DFT results

B2O6SiSr in R-3, No. 148 by r²SCAN -> n-type DOS effective mass 2.1 m₀, CB effective density of states at room temperature 7.5e+19 per cm³, energy distance from the lowest conduction band to the next 0.67 eV, effective mass of holes 2.9 m₀, valence-band density-of-states effective mass 12 m₀, valence band effective density of states N_v at room temperature 1.1e+21 per cm³
AtMgNaNiO6 in P312, No. 149 by r²SCAN+U -> n-type DOS effective mass 0.85 m₀, CB effective density of states at room temperature 2e+19 per cm³, gap to the next-higher conduction band in the same spin channel 0.47 eV, effective mass of holes 9.2 m₀, valence-band density-of-states effective mass 10 m₀, valence band effective density of states N_v at room temperature 8.3e+20 per cm³
InO6Sr2Ta in P21/c, No. 14 by r²SCAN -> n-type DOS effective mass 0.89 m₀, CB effective density of states at room temperature 2.1e+19 per cm³, energy distance from the lowest conduction band to the next 0.00 eV, effective mass of holes 3.1 m₀, valence-band density-of-states effective mass 7.7 m₀, valence band effective density of states N_v at room temperature 5.3e+20 per cm³
Ag2F8Mn in P-3m1, No. 164 by r²SCAN+U -> n-type DOS effective mass 4.2 m₀, CB effective density of states at room temperature 2.1e+20 per cm³, gap to the next-higher conduction band in the same spin channel 0.03 eV, effective mass of holes 0.56 m₀, valence-band density-of-states effective mass 3.6 m₀, valence band effective density of states N_v at room temperature 1.7e+20 per cm³
CdFrP in P4/nmm, No. 129 by r²SCAN+rVV10 -> n-type DOS effective mass 0.38 m₀, CB effective density of states at room temperature 5.9e+18 per cm³, energy distance from the lowest conduction band to the next 0.07 eV, effective mass of holes 0.60 m₀, valence-band density-of-states effective mass 2.3 m₀, valence band effective density of states N_v at room temperature 8.8e+19 per cm³
C16H17NO4SZn in P21 by r²SCAN+rVV10 -> n-type DOS effective mass 11 m₀, CB effective density of states at room temperature 8.7e+20 per cm³, energy distance from the lowest conduction band to the next 0.00 eV, effective mass of holes 18 m₀, valence-band density-of-states effective mass 9.3 m₀, valence band effective density of states N_v at room temperature 7.1e+20 per cm³
C6H14CuO8 in P21/c, No. 14 by r²SCAN+rVV10 -> n-type DOS effective mass 3.4 m₀, CB effective density of states at room temperature 1.6e+20 per cm³, gap to the next-higher conduction band in the same spin channel 0.00 eV, energy separation to the opposite-spin conduction band minimum 2.97 eV, valence-band density-of-states effective mass 18 m₀, valence band effective density of states N_v at room temperature 1.9e+21 per cm³
SSe4Zn5 in P3m1, No. 156 by r²SCAN -> n-type DOS effective mass 0.15 m₀, CB effective density of states at room temperature 1.5e+18 per cm³, energy distance from the lowest conduction band to the next 0.34 eV, effective mass of holes 1.1 m₀, valence-band density-of-states effective mass 1.5 m₀, valence band effective density of states N_v at room temperature 4.8e+19 per cm³
O3RhY in Cmcm, No. 63 by r²SCAN -> n-type DOS effective mass 4.7 m₀, CB effective density of states at room temperature 2.5e+20 per cm³, energy distance from the lowest conduction band to the next 0.00 eV, effective mass of holes 2.6 m₀, valence-band density-of-states effective mass 4.5 m₀, valence band effective density of states N_v at room temperature 2.4e+20 per cm³
BiO9Pa2Tl3 in P-3m1, No. 164 by r²SCAN -> n-type DOS effective mass 13 m₀, CB effective density of states at room temperature 1.2e+21 per cm³, energy distance from the lowest conduction band to the next 1.18 eV, effective mass of holes 0.72 m₀, valence-band density-of-states effective mass 1.9 m₀, valence band effective density of states N_v at room temperature 6.7e+19 per cm³
HfO6Sr2V in C2/m, No. 12 by r²SCAN+U -> n-type DOS effective mass 2.1 m₀, CB effective density of states at room temperature 7.9e+19 per cm³, gap to the next-higher conduction band in the same spin channel 0.11 eV, effective mass of holes 8.6 m₀, valence-band density-of-states effective mass 19 m₀, valence band effective density of states N_v at room temperature 2e+21 per cm³
C28H28Br2N4O10Zn in P-1, No. 2 by r²SCAN+rVV10 -> n-type DOS effective mass 8.1 m₀, CB effective density of states at room temperature 5.8e+20 per cm³, energy distance from the lowest conduction band to the next 0.05 eV, effective mass of holes 6.3 m₀, valence-band density-of-states effective mass 6.9 m₀, valence band effective density of states N_v at room temperature 4.6e+20 per cm³
Bi2Pb3Se4Te2 in R-3m, No. 166 by r²SCAN+rVV10 -> n-type DOS effective mass 0.16 m₀, CB effective density of states at room temperature 1.6e+18 per cm³, energy distance from the lowest conduction band to the next 0.40 eV, effective mass of holes 0.20 m₀, valence-band density-of-states effective mass 0.19 m₀, valence band effective density of states N_v at room temperature 2.1e+18 per cm³
Ca6MoO8 in I4/mmm, No. 139 by r²SCAN+U -> n-type DOS effective mass 3.8 m₀, CB effective density of states at room temperature 1.8e+20 per cm³, gap to the next-higher conduction band in the same spin channel 0.89 eV, effective mass of holes 46 m₀, valence-band density-of-states effective mass 21 m₀, valence band effective density of states N_v at room temperature 2.4e+21 per cm³
KAl9O14 in P21/c by r²SCAN -> n-type DOS effective mass 0.43 m₀, CB effective density of states at room temperature 7.2e+18 per cm³, energy distance from the lowest conduction band to the next 2.17 eV, effective mass of holes 5.6 m₀, valence-band density-of-states effective mass 7.1 m₀, valence band effective density of states N_v at room temperature 4.7e+20 per cm³
CrH2O6Pu in P-1, No. 2 by r²SCAN -> n-type DOS effective mass 4.8 m₀, CB effective density of states at room temperature 2.6e+20 per cm³, gap to the next-higher conduction band in the same spin channel 0.07 eV, energy separation to the opposite-spin conduction band minimum 0.53 eV, effective mass of holes 1.3 m₀, valence-band density-of-states effective mass 0.85 m₀